Calculated properties

Crystal  Symmetry  Case  Method  Remark  Result
Fe1 Mn5  Cmmm  -  r2SCAN  -  E_form 0.04 eV/atom
K3 O6 Pr1 Tb2  C2/m  -  HSE06  4f levels left out  theoretical minimum direct energy gap 5.38 eV
Ag2 S3 Si1  P21/c  Mn on the Ag site (3-fold site), substituted fraction x = 1/8  HSE06  -  theoretical widest DOS gap near the Fermi level E_F 1.417 eV; theoretical HOMO-LUMO energy gap ΔE_HL 0.000 eV; net magnetic moment of the simulation cell (spin only) 4 Bohr magnetons; maximum spin magnetic moment on a single atom 4.094 Bohr magnetons
Ag6 Bi1 Cl12  R-3  -  r²SCAN+rVV10  -  net μ_spin (SOC) 0.67 μB per formula unit